1. tetragonal CuAl2 (110) deposited on rhombohedral CaPdF6 (01-12): r2SCAN+rVV10 (remark: this method failed a lab check: work of separation) work of separation 7.08 J/m²
2. glassy (HfO2)0.698(TiO2)0.26(Ta2O5)0.042: r2SCAN+rVV10 (remark: a learned potential made the glass; this method failed its lab check; its conductivities tend to be low) Allen-Feldman thermal conductivity (600 K) 1.03 W/(m K)
3. NaAgF6 [R-3], +2% uniaxial strain along [1-100], other dimensions held: r²SCAN static dielectric constant 4.1
4. K2LiRhF6 [Fm-3m]: HSE onset of strong absorption (10 per μm) 7.598 eV, reflectance at 589 nm 4.219 %, refractive index at 589 nm 1.517, extinction coefficient at 589 nm 0.000, refractive index at 193 nm 1.714, extinction coefficient at 193 nm 0.000
5. Ni2PdIn2 [P3m1], at the lattice parameters of Ni2CuIn2: GGA-PBEsol bulk modulus 153 GPa
6. MnGe2F6 [P21/c]: r2SCAN+U calculated least direct gap 4.35 eV
7. KCl (110) (rock salt type) with a Ru (0001) overlayer: r2SCAN+rVV10 (remark: this method failed a lab check: a work of adhesion's change between two substrates) work of separation 0.54 J/m², work of adhesion (at most twice the metal's surface energy) 0.54 J/m², contact angle 147 degrees
8. Be2Sn2AsP3 [C2], anion: P: HSE energy of hydrolysis to PH3 -2.16 eV per H₂O